First-principles data

r2SCAN+rVV10 predicts that Hf1 Mg3 O14 Pb3 S2 in P321, No. 150 has a cell volume (23 atoms) of 326.8 Å³.
r2SCAN+rVV10 predicts that YMgAsS in P3m1 has a conventional cell volume (4 atoms) of 97.08 Å³.
SevenNet-l3i5 (machine-learned potential) gives Eu1 Ge1 Sb2 in P3m1, No. 156 (remark: doubtful: it relaxed to a cell whose proportions differ from the given one's by over 8%) a unit cell volume (Z = 1) of 149.6 Å³.
r2SCAN+rVV10 predicts that Li2 Rb1 S4 V1 in Ama2, No. 40 has a volume of the unit cell (Z = 4) of 787.8 Å³.
r2SCAN+U predicts that O4 Ti1 V2 in Fd3̄m, No. 227 has a volume of the conventional unit cell (56 atoms) of 618.8 Å³.
SevenNet-l3i5 (machine-learned potential) predicts that Ba1 Cu1 I1 O6 in P3̄1c, No. 163 has a unit cell volume of 276.5 Å³, a number of atoms in the cell of 18 and a volume per atom of 15.36 Å³.
PET-OMat-S (machine-learned potential) gives Co1 Ni1 Si6 Ti1 in P3m1, No. 156 a unit cell volume of 128.0 Å³ and a number of atoms in the cell of 9.
PBE predicts that ordered Cd₀.₅Zn₀.₅S in R3m, No. 160 has a cell volume V (hexagonal axes) of 280.1 Å³ and a number of atoms in the cell of 12.
r2SCAN+D3(BJ) predicts that ZrW2S6 in C2/m has a unit cell volume (18 atoms) of 355.5 Å³.
r2SCAN+D3 predicts that Bi3 K3 O8 in Pm, No. 6 has a unit-cell volume (14 atoms) of 230.0 Å³.
HSE06 predicts that Y2Se2Te in Immm has a cell volume V (10 atoms) of 321.4 Å³.
PET-OMat-S (machine-learned potential) predicts that C2 Ti1 V1 in P4/mmm, No. 123 has a unit cell volume of 38.20 Å³ and a number of formula units Z of 1.
r2SCAN gives Fe2MnGa in Cmcm a unit-cell volume (Z = 4) of 204.8 Å³.
GFN1-xTB (tight binding) gives C1 Ti2 in Pbcn, No. 60 a volume of the conventional unit cell (Z = 4) of 153.1 Å³ and a volume per atom of 12.76 Å³.
r2SCAN+U+rVV10 gives Br8 Co1 K3 Na3 in R3̄m, No. 166 a cell volume V (hexagonal axes) of 1384 Å³ and a number of formula units Z of 3.
r2SCAN gives Ag1 P2 Pd1 Sr2 in P6̄m2, No. 187 a cell volume V (Z = 1) of 136.1 Å³ and a volume per atom of 22.69 Å³.